Computed values

1. Ho₂Ni₁₂P₇ (P6̄): DFT-r2SCAN plasma energy ħω_p 1.89 eV, square root of the mean-square Fermi velocity 1.85 ×10⁵ m/s, electrical resistivity times electron MFP 28.8 ×10⁻¹⁶ Ω m², lowest free-carrier plasma energy 1.17 eV, max. plasma freq. 2.82 eV, resistivity scaling figure of merit ρλ for the best axis 14.1 ×10⁻¹⁶ Ω m²
2. Y₂RuAuGa₄ (Amm2): DFT-r2SCAN unscreened Drude plasma frequency ħω_p 3.69 eV, lowest of the three principal unscreened plasma energies 2.89 eV, energy of the lowest-lying plasmon 14.33 eV, fraction of incident sunlight absorbed by an opaque specimen 45 %, luminous transmittance of a 10 nm thick film 23 %, hyperbolic spectral bandwidth Δ(ħω) 0.00 eV
3. GdSH (P4/nmm), at 6 GPa: SevenNet-0 (machine-learned potential) (remark: doubtful: it relaxed to a cell whose proportions differ from the given one's by over 8%) cell volume per atom 14.6 Å³ per atom
4. MgNiPdZn (I4̄m2): DFT-r2SCAN plasma energy ħω_p 6.45 eV, square root of the mean-square Fermi velocity 9.50 ×10⁵ m/s, electrical resistivity times electron MFP 11.4 ×10⁻¹⁶ Ω m², lowest free-carrier plasma energy 5.45 eV, max. plasma freq. 8.09 eV, resistivity scaling figure of merit ρλ for the best axis 7.23 ×10⁻¹⁶ Ω m²
5. SrMo₂O₅(SeO₃)₂ (P1̄): r2SCAN+rVV10 E_exf 21.4 meV/Å², energy cost per atom of exfoliating a layer 48 meV atom⁻¹, monolayer ionization energy 7.78 eV, monolayer electron affinity 4.55 eV
6. YPtCuGa₂ (P4/nmm): DFT-r2SCAN cell volume per atom 17.8 Å³ per atom
7. C₆H₈N₆O₄ (P1̄): r2SCAN+rVV10 E above hull 275 meV atom⁻¹, cohesive energy per atom 4.68 eV per atom, density ρ 1.79 g/cm^3
8. Ag₂PbTiS₂Se₂ (C2): DFT-r2SCAN (remark: doubtful) conduction-band effective mass 0.86 m0
9. MnB₂I₈ (C2/m): r2SCAN+U+rVV10 shifted to the HSE06 gap long-wavelength refractive index 2.09, optical permittivity ε_opt 4.38, refractive index at a wavelength of 589 nm 2.18, birefringence in the long-wavelength limit 0.094, birefringence Δn at 589 nm 0.119, νd 18
10. C₁₅H₁₀BrFO₂S (P1̄): r2SCAN+rVV10 E_f -0.14 eV per atom
11. HfCr₂ (Fd3̄m): DFT-r2SCAN rms vibrational amplitude of hafnium along a single axis at T = 0 K 0.030 angstrom, rms vibrational amplitude of chromium along a single axis at T = 0 K 0.041 angstrom
12. SrCaTa₂Nb₂O₁₂ (P2/c): r2SCANh net magnetic moment μ 0.00 μB/atom
13. Pd3Ag2Ga (Cmmm): DFT-r2SCAN Re(ε) at 633 nm -7.1, imaginary part of the dielectric function at 633 nm 13
14. tetragonal LaOCl (P4/nmm): DFT-r2SCAN principal EFG component Vzz at the La site 5.90 ×10²¹ V/m², La quadrupolar asymmetry parameter ηQ 0.00, size of the La NMR quadrupolar coupling CQ 29.4 MHz, highest La NQR frequency 6.30 MHz, principal EFG component Vzz at the O site 0.169 ×10²¹ V/m², O quadrupolar asymmetry parameter ηQ 0.00
15. HfSiO4 (I41/amd), B on Si's site next to a vacancy of O: DFT-r2SCAN transition level ε(2+/+) measured from the VBM -0.36 eV, transition level ε(+/0) measured from the VBM 3.96 eV, transition level ε(0/−) measured from the VBM 4.72 eV
16. LuHfO₃Br (P2₁/c): DFT-r2SCAN density ρ 8.36 g/cm^3, energy above the convex hull of competing phases 36 meV atom⁻¹, cohesive energy per atom 6.87 eV per atom
17. Ca2Pd12AgTl (Cmme): BEEF-vdW density ρ 9.86 g/cm^3, DOS at the Fermi level 1.12 per eV per atom
18. Ti₂Ir₃In₂ (R3̄m): DFT-r2SCAN modulus of rigidity (G) 71.5 GPa, E-modulus 188 GPa, Poisson's coefficient ν 0.32, density ρ 12.4 g/cm^3, hydrostatic bulk modulus 172 GPa, AU 0.10
19. Cs₃LaTm₂Te₆ (C2/m): DFT-HSE06 (remark: 4f levels left out) computed band gap 2.02 eV
20. MgMnIn₄S₈ (R3m), at 600 K: DFT-r2SCAN upper cut-off frequency enclosing 50% of the integrated spectral thermal conductivity κ(ω) for 100 nm grains 42 cm^-1, upper cut-off frequency enclosing 90% of the integrated spectral thermal conductivity κ(ω) for 100 nm grains 102 cm^-1
21. CaPtO₃(110) [Cmcm] covered by ZnS(110) [F4̄3m]: r2SCAN+rVV10 work of separation per unit area 1.62 J m-2, minimum distance across the interface d_min 1.97 angstrom, interface dipole -0.29 eV
22. HfZrCSb (P3̄m1), (112̄0) surface plane, 8.5 Å film: DFT-r2SCAN average nearest-neighbor distance 2.389 angstrom, slab thickness between the outermost nuclei 7.587 angstrom, smallest interatomic separation 2.168 angstrom
23. titanium disilicide (Cmmm): SevenNet-0 (machine-learned potential) E_f -0.56 eV per atom [experiment: TiSi2 (Fddd): formation enthalpy = -42.9 kcal/mol (298 K)]
24. CsNa₂Li₄B₇O₁₄ (P1̄): r2SCAN+SOC magnitude of the valence-band spin splitting 0.00 meV, linear spin-splitting coefficient for holes 0.00 eV Å, conduction-band spin splitting 0.00 meV, spin-splitting coefficient αCB 0.00 eV Å